Calculated properties

DFT-PBEsol predicts that the indium gallium aluminum phosphide InGa4AlP6 (P3m1, #156) has a lowest optical phonon at the zone centre (negative if imaginary) of 41.87 cm⁻¹.

PET-OMat-S (machine-learned potential) predicts that chalcostibite CuSbS2 (+3.6% uniaxial strain along [100], other dimensions held) has a lowest optical phonon at the zone centre (negative if imaginary) of 36.66 cm⁻¹.

DFT (r2SCAN) predicts that Tl2GeSeTe (P2_1/m, #11) has a lowest optical phonon at the zone centre (negative if imaginary) of 21.20 cm⁻¹.

r2SCAN+D3(BJ) gives the zirconium sulfide ZrS2 (R-3m, #166) (at 1 GPa) a lowest optical phonon at the zone centre (negative if imaginary) of 165.0 cm⁻¹.